First-principles data

| formula | symmetry | method | remark | result |
|---|---|---|---|---|
| AlGa3O6 | #8 | PBEsol | doubtful | conventional cell volume 206.5 Å³; number of formula units Z 2 |
| B2 IrY | - | HSE06 | - | conventional cell volume (Z = 1) 39.64 Å³; volume per atom 19.82 Å³ |
| B1 AlN | - | PBEsol | - | conventional cell volume 66.38 Å³; number of atoms in the cell 8; volume per atom 8.297 Å³ |
| Se3V2 | #167 | r²SCAN+rVV10 | - | conventional cell volume (hexagonal axes) 594.3 Å³; number of formula units Z 6 |
| Sb2Te3 | #43 | PBEsol | - | conventional cell volume 1278 Å³; number of formula units Z 8 |
| CrITe | #109 | r²SCAN+rVV10 | - | conventional cell volume 704.4 Å³; number of formula units Z 8 |
| C4HfTi3 | #221 | r²SCAN | - | conventional cell volume 86.32 Å³; number of formula units Z 1; volume per atom 10.79 Å³ |
| CrMnNb2 | #225 | PBEsol | - | conventional cell volume (16 atoms) 225.7 Å³ |
| F5Fr2Tl3 | #12 | r²SCAN | - | conventional cell volume 496.8 Å³; number of atoms in the cell 20 |
| AlO(OH) | Cmc21 | r²SCAN | - | conventional cell volume (16 atoms) 128.2 Å³; volume per atom 8.010 Å³ |
| Ga5Ni2Pt2Ru | #99 | PET-OMat-S (machine-learned potential) | - | conventional cell volume (Z = 1) 139.0 Å³ |
| Al2C3Hf2 | #12 | PBEsol | - | conventional cell volume 175.5 Å³; number of atoms in the cell 14 |
| CaMnO8P2 | #147 | r²SCAN+U | - | conventional cell volume 133.9 Å³; number of atoms in the cell 12; volume per atom 11.16 Å³ |
| Ga2Te5 | #87 | vdW-DF-C09 | - | conventional cell volume (14 atoms) 430.5 Å³ |
| CaCuH3 | #221 | r²SCAN | - | conventional cell volume (Z = 1) 46.40 Å³; volume per atom 9.280 Å³ |
| Cd4CsSb3 | #123 | r²SCAN+rVV10 | - | conventional cell volume (Z = 1) 253.8 Å³ |
| BiTiZn | #139 | PBEsol | - | conventional cell volume 237.5 Å³; number of formula units Z 4 |
| Co4Sb3Sc8Sn | #8 | PET-OMat-S (machine-learned potential) | - | conventional cell volume (32 atoms) 621.1 Å³ |
| MgY2InO | P4/mmm | HSE06 | - | conventional cell volume 109.8 Å³; number of formula units Z 1; volume per atom 21.96 Å³ |
| B4Cr2InMo | #47 | r²SCAN | - | conventional cell volume 79.87 Å³; number of formula units Z 1; volume per atom 9.984 Å³ |
| GeSiTi | #6 | SG4 | - | conventional cell volume (Z = 2) 88.46 Å³ |
| Al2PtTi | #123 | MACE-MPA-0 (machine-learned potential) | - | conventional cell volume 61.20 Å³; number of formula units Z 1; volume per atom 15.30 Å³ |
| BNiSb2 | #115 | r²SCAN+rVV10 | - | conventional cell volume 1450 Å³; number of formula units Z 20; volume per atom 18.13 Å³ |
| AlC3Ta4 | #194 | optB88-vdW | - | conventional cell volume (16 atoms) 206.7 Å³; volume per atom 12.92 Å³ |
| Cl6VW | #10 | r²SCAN+U+rVV10 | - | conventional cell volume (16 atoms) 378.6 Å³ |
| YAgSnS3 | P21/m | r²SCAN | - | conventional cell volume (12 atoms) 279.7 Å³ |
| Fe3Pd5 | #65 | r²SCAN | - | conventional cell volume 225.1 Å³; number of atoms in the cell 16 |
| ORu3 | #163 | PET-OMAD-S (machine-learned potential) | - | conventional cell volume (16 atoms) 193.7 Å³ |
| FeIrLi4O6 | #5 | r²SCAN+U | - | conventional cell volume (Z = 2) 215.3 Å³ |
| Al4B14Ba6O33 | #2 | r²SCAN+D3 | - | conventional cell volume (Z = 2) 1415 Å³ |
| La3Sc | Pm-3m | r²SCAN | - | conventional cell volume 135.2 Å³; number of atoms in the cell 4 |
| CuAu-ordered AlGaN2 | P-4m2 | PBE | - | conventional cell volume 44.78 Å³; number of formula units Z 1; volume per atom 11.20 Å³ |